{"compound": "Rh₂CdIn", "space_group": "P4/mmm", "method": "optB88-vdW", "cell volume (Z = 1) [Å³]": 67.20}
{"compound": "GaAlN2", "space_group": "P3m1", "method": "DFT (PBEsol)", "cell volume [Å³]": 43.68, "number of atoms in the cell": 4, "volume per atom [Å³]": 10.92}
{"compound": "VSi₂C₂Sn", "space_group": "P3m1", "method": "PET-OMat-S (machine-learned potential)", "cell volume (Z = 1) [Å³]": 83.44}
{"compound": "Ta₄Ru₂CoCu", "space_group": "Amm2", "method": "PET-OMat-S (machine-learned potential)", "cell volume [Å³]": 247.3, "number of atoms in the cell": 16}